Compound; Space group; Case; Functional; Remark; Maximum PF/τ at 300 K [×10¹⁰ W/(m K² s)]; Maximum PF/τ at 600 K [×10¹⁰ W/(m K² s)]; Maximum PF/τ at 900 K [×10¹⁰ W/(m K² s)]
Ag2InGaTe2Se2; C2; holes; HSE06+SOC; -; 6.2; 19; 32
scandium gallium oxide (ScGaO3); R-3; electrons as charge carriers; HSE06+SOC; -; 41; 58; 65
SeS; P1; holes; r2SCAN+SOC; -; 18; 44; 61
Y(NO3)3; P2_1/c; holes; r2SCAN+SOC; The holes are so heavy that they may hop rather than move in bands, which the calculation assumes; 5.4; 5.9; 5.5
SrGe2O5; C2/c; electrons as charge carriers; r2SCAN+SOC; -; 2.4; 6.7; 12
Sr3Al2P4; C2/c; holes; r2SCAN+SOC; -; 4.2; 11; 16
alpha-alane (AlH3); -; holes; HSE06+SOC; -; 59; 100; 130
Rb2TeSe4; C2/m; electrons as charge carriers; HSE06+SOC; -; 11; 35; 57
Cu(C4H4N2)(SCN); P2_1; holes; HSE06+SOC; -; 9.2; 22; 32
Ca3Si2P4; P2_1/c; electrons as charge carriers; HSE06+SOC; -; 12; 28; 45
cubic Lu2Ge2O7; -; electrons as charge carriers; HSE06+SOC; -; 2.4; 6.5; 12
Ba2ZnTeO6; Fm-3m; holes; r2SCAN+SOC; -; 32; 52; 58